Simulation summary

tetragonal Au5InTe (P4/mmm) by DFT (r2SCAN) => ρ × λ (worst axis) 14.3 ×10⁻¹⁶ Ω m²
ZnInGaO4 (R3m), W on Ga's site by hybrid DFT (HSE06) => zero-phonon line (ZPL) for hole capture at q = +2 1.91 eV, relaxation energy E_rel (hole capture, initial charge +2) 0.97 eV, mean phonon energy of the q → q + 1 hole-capture transition with q = +2 84 meV, lower bound on the Huang–Rhys factor S for hole capture in charge state +2 11.6, classical hole capture barrier (q = +2) 0.22 eV
tetragonal VRh5Zn4 (P4/mmm) by DFT (r2SCAN) => closest Rh–Zn contact distance 2.56 angstrom, closest V–Rh contact distance 2.57 angstrom
rhombohedral Rb3Be2F8 (R-3m) by DFT (r2SCAN) => theoretical E_gap 0.00 eV
rhombohedral Sr6CaHf(BO3)6 (R-3), B vacancy defect by hybrid DFT (HSE06) => charge-state transition level (2+/+) referenced to the VBM 0.57 eV, charge-state transition level (2+/+) under the CBM 5.89 eV, charge-state transition level (+/0) referenced to the VBM 1.77 eV, charge-state transition level (+/0) under the CBM 4.69 eV, charge-state transition level (0/-) referenced to the VBM 2.47 eV, charge-state transition level (0/-) under the CBM 3.99 eV
triclinic YAg2CuF8 (P-1) by hybrid DFT (HSE06) => highest Cu on-site moment magnitude within atom-centered spheres 0.80 μ_B, highest Ag on-site moment magnitude within atom-centered spheres 0.34 μ_B
ZrS3(001) covered by tetragonal ZrO2(100), lattice match 2 by r2SCAN+rVV10 => work per unit area to separate the interface into two free surfaces 0.429 J m⁻², shortest interfacial contact distance 2.98 angstrom, interface dipole potential step ΔV 0.329 eV
NaCuO2 (R-3m) by r2SCAN+U, by a search for non-collinear orders => total magnetization from a noncollinear calculation 0.00 μB per formula unit
demicheleite-(Br) (BiSBr) (Pnma), on the r2SCAN+rVV10 structure by G₀W₀@r2SCAN => theoretical E_gap 2.88 eV [experiment: band gap 1.88 eV (SbSI type)]
Cs2Al2O(AsO4)2 (P-1), at 300 K by DFT (r2SCAN) => median speed of heat-carrying phonons along the lowest-κ direction 1.4 km s⁻¹
hexagonal YMn6Sn4Ge2 (P6/mmm) by DFT (r2SCAN) (remark: metallic, and in good metals electrons carry most of the heat) => Pugh's ratio B/G 1.18, longitudinal sound velocity 4.36 km s⁻¹, speed of sound (transverse waves) 2.75 km s⁻¹, average speed of sound 3.02 km s⁻¹, Debye temperature (ΘD) 344 K, κ_min 0.80 W/mK
hexagonal TlSb (P6_3mc), (11-20) facet by DFT (r2SCAN) => surface energy 0.25 J m⁻²
Pt3Sn(111) bonded to Ta3N5(110) by r2SCAN+rVV10 (remark: this method failed its lab check) => reversible work per unit area to separate the interface into two free surfaces 1.61 J m⁻², work of adhesion Wad (at most 2γ_metal) 1.61 J m⁻², wetting angle 93 deg
hexagonal YH3 (P6_3cm) by DFT (r2SCAN) => ΔHf -0.71 eV per atom [experiment: YH3 (hexagonal, P-3c1): formation enthalpy -265.7 kJ/mol (298 K)]
monoclinic La4SiPBr2 (P2/m) by r2SCAN+rVV10 => volume-normalised absorption cross-section of a small spherical particle in water over 400–700 nm 15 μm²/μm³, volume-normalised absorption cross-section of a small spherical particle in water over 700–1350 nm 19 μm²/μm³
Cr5Te2Se6 (C2/m) by DFT (r2SCAN) => ρ × λ (worst axis) 54.6 ×10⁻¹⁶ Ω m², transport spin polarization 68 %